DFT results

Task: estimate the r2SCAN result for the Pd5B2/c-BN(110) interface.
Answer: interfacial energy γ 3.74 J/m2

Task: estimate the r2SCAN result for the V3B2/β-Ga2O3(100) interface.
Answer: interfacial energy γ 0.18 J/m2

Task: estimate the r2SCAN result for ZrAl3 on 3C-SiC(001).
Answer: interfacial energy γ 2.29 J/m2

Q: What does r2SCAN give for the ZrIr2/H-terminated diamond(110) interface?
A: The interfacial energy γ is 1.45 J/m2.

Q: What does r2SCAN give for VGe2 on ZnO(000-1)?
A: The interfacial energy γ is 1.45 J/m2.

Task: estimate the r2SCAN result for the AuCu3/Si(110) interface.
Answer: interfacial energy γ 0.83 J/m2

Q: What does r2SCAN give for the Cr/CdTe(110) interface?
A: The interfacial energy γ is 2.14 J/m2.

Q: What does r2SCAN give for the Ti2Pd/Si(100) interface?
A: The interfacial energy γ is 0.04 J/m2.

Task: estimate the r2SCAN result for OsO2 on Ge(110).
Answer: interfacial energy γ -1.71 J/m2

Task: estimate the r2SCAN result for the Ni2In3/InAs(110) interface.
Answer: interfacial energy γ 0.78 J/m2

Task: estimate the r2SCAN result for ScSi on CdS(000-1).
Answer: interfacial energy γ -1.27 J/m2

Task: estimate the r2SCAN result for the MoSi2/AlAs(110) interface.
Answer: interfacial energy γ 1.93 J/m2

Q: What does r2SCAN give for the VCoSi/AlGaN2(0001) interface?
A: The interfacial energy γ is 2.52 J/m2.

Q: What does r2SCAN give for CoSi2 on InAlAs2(001)?
A: The interfacial energy γ is 1.99 J/m2.

Task: estimate the r2SCAN result for LaH2 on diamond(001).
Answer: interfacial energy γ 3.26 J/m2

Q: What does r2SCAN give for the AuCu/GaN(000-1) interface?
A: The interfacial energy γ is 1.44 J/m2.

Q: What does r2SCAN give for the LaZn/AlGaN2(0001) interface?
A: The interfacial energy γ is 0.23 J/m2.

Q: What does r2SCAN give for the ScSn2/AlP(001) interface?
A: The interfacial energy γ is 0.31 J/m2.

Q: What does r2SCAN give for the TiSb2/ZnO(000-1) interface?
A: The interfacial energy γ is -2.80 J/m2.

Task: estimate the r2SCAN result for the CrB/Ge(100) interface.
Answer: interfacial energy γ 1.94 J/m2

Q: What does r2SCAN give for the La4Rh3/c-BN(110) interface?
A: The interfacial energy γ is 2.59 J/m2.

Task: estimate the r2SCAN result for the Pt5Ga3/InP(110) interface.
Answer: interfacial energy γ 0.44 J/m2

Task: estimate the r2SCAN result for the TiSi/Si(110) interface, with Hf segregated at the interface.
Answer: interfacial energy γ 1.00 J/m2

Task: estimate the r2SCAN result for Ga on BeTe(110).
Answer: interfacial energy γ 0.55 J/m2